Computed values

Crystal  Symmetry  Functional  Remark  Result
LiMnF3  R3m, rhombohedral  r2SCAN+U  -  conventional cell volume (hexagonal axes) 172.1 Å³; number of atoms in the cell 15; volume per atom 11.47 Å³
Pd2Au2Al  I4/mmm  r2SCAN  -  conventional cell volume (Z = 2) 156.0 Å³
ZrNb2N3  P-62m  PBE  -  conventional cell volume 133.7 Å³; number of formula units Z 2
fluorite cerium dioxide  -  HSE06  -  conventional cell volume 157.0 Å³; number of atoms in the cell 12
YHBrI  R3m, rhombohedral  rVV10  -  conventional cell volume (hexagonal axes, 12 atoms) 295.7 Å³; volume per atom 24.64 Å³
HfZrRu2O8  C222, orthorhombic  SevenNet-l3i5 (machine-learned potential)  not the ground state  conventional cell volume 322.5 Å³; number of atoms in the cell 24
Sr3MoO6  R-3  r2SCAN  -  conventional cell volume (hexagonal axes) 955.8 Å³; number of atoms in the cell 60; volume per atom 15.93 Å³
hafnium orthosilicate  Pmma, orthorhombic  PET-OMAD-S (machine-learned potential)  -  conventional cell volume 272.3 Å³; number of atoms in the cell 12; volume per atom 22.69 Å³